Computed values

Mg5Se4S in Immm was studied in r2SCAN shifted to the HSE06 gap, where its long-wavelength refractive index equals 2.38, its ε_∞ equals 5.68, its index of refraction n for 589 nm light equals 2.49, its Δn (long-wavelength limit) equals 0.001, its birefringence at 589 nm equals 0.001 and its threshold energy for direct absorption of 1 per micrometer equals 3.82 eV.
Within r2SCAN with HSE06 band edges, the point defect v_Si in K6Si2O7 in P21/c is found to have a 0–0 transition energy for hole capture starting from charge state -1 of 3.01 eV and a classical hole capture barrier (q = -1) of 0.03 eV.
NdCuAl3 in I4mm was studied in DFT (r2SCAN), where its photon-energy span of the hyperbolic band equals 0.00 eV, its chroma equals 0.0, its L* value equals 80, its CIELAB red–green component equals 0.00, its CIELAB b* equals 0.0 and its minimum plasma frequency over polarization directions equals 4.04 eV.
Au2IrSc5 in Pbam was studied in DFT (r2SCAN) (remark: metallic, and in good metals electrons carry most of the heat), where its Pugh's ductility index (B/G) equals 2.83, its longitudinal sound velocity equals 4.04 km s⁻¹, its shear sound velocity equals 1.98 km s⁻¹, its Debye-averaged speed of sound equals 2.23 km s⁻¹, its Debye temperature T_D equals 243 K and its minimum lattice thermal conductivity equals 0.60 W/m-K.
Tl2CaO2 in R-3m was studied in r2SCAN+rVV10, where its average net Bader charge per Tl atom equals 0.56 e, its average net Bader charge per Ca atom equals 1.54 e and its average net Bader charge per O atom equals -1.33 e.
Within DFT (PBEsol), CuPt-ordered GaAlAs2 in R3m (at 1.5 GPa) is found to have a volume of 22.4 A^3/atom.
C6H2Cl4InN2S4 in Cmcm was studied in r2SCAN+rVV10, where its avg. Bader vol. (In) equals 13.8 Å³, its avg. Bader vol. (C) equals 10.2 Å³, its avg. Bader vol. (N) equals 13.4 Å³, its avg. Bader vol. (H) equals 5.0 Å³, its avg. Bader vol. (S) equals 19.4 Å³ and its avg. Bader vol. (Cl) equals 31.7 Å³.
Within r2SCAN+rVV10, V5Te8(20-1) in C2/m (half a layer of V termination above Te) is found to have a half the trace of the surface stress tensor (tensile positive) of 0.8 N/m.
K3PbRh3O8 in R-3m was studied in DFT (r2SCAN), where its formation energy relative to the convex hull equals 34 meV per atom, its atomization energy per atom equals 4.20 eV atom⁻¹, its ρ equals 6.04 g/cm³ and its formation energy per atom including spin-orbit coupling equals -1.228 eV atom⁻¹.
Within r2SCAN+rVV10 with HSE06 band edges, the point defect v_Mg in ordered MgSn0.5Si0.5As2 in I-4 (2c position, (x, y, z) = (0, 0.5, 0.25)) (remark: further charges may be stable) is found to have a trap level E_t − E_v (+2/-1) of 0.48 eV, a trap depth E_c − E_t (+2/-1) of 1.41 eV, a trap level E_t − E_v (-1/-2) of 0.62 eV and a trap depth E_c − E_t (-1/-2) of 1.27 eV.
Within DFT (PBEsol), Ti3C2N in P-3m1 is found to have a lowest zone-center optical phonon frequency (negative if imaginary) of 193.3 cm⁻¹.
Within hybrid DFT (HSE06), the Cd_Ga–Ge_Ga center in wurtzite GaN is found to have a trap level E_t − E_v (+1/0) of 0.09 eV and a trap depth E_c − E_t (+1/0) of 3.11 eV.
AlAu4Mg(11-2) in C2/m (AlAu4Mg termination above AlAu4Mg) was studied in DFT (r2SCAN), where its specific surface energy equals 0.83 J m-2.
C16H14Cl2Cu2N2O2 in P21/c was studied in r2SCAN+rVV10, where its K equals 17.7 GPa.
AlInScN3 in P3m1 (under 2 GPa) was studied in DFT (PBEsol), where its volume equals 10.6 A^3/atom.
BiAg2F5 in Pnma was studied in hybrid DFT (HSE06), where its calculated minimum direct band gap equals 4.55 eV, its calculated electronic band gap E_g with SOC included equals 4.06 eV and its calculated lowest direct bandgap including spin-orbit interaction equals 4.06 eV.